First-principles data

| Crystal | Symmetry | System | Method | Remark | Net spin moment of the cell [μB] | Largest spin moment on one atom [μB] |
|---|---|---|---|---|---|---|
| InGa$_5$S$_6$ | P3m1, no. 156 | tin dopant on an indium site, 1 out of 4 | rVV10 | doubtful: the moment doesn't fit the electron count, so bands are partly filled on this k-mesh | 0.684 | 0.118 |
| cotunnite HfO2 | Pnma | Fe substituting for Hf, 1 in 8 | DFT (PBEsol) | - | 4 | 2.818 |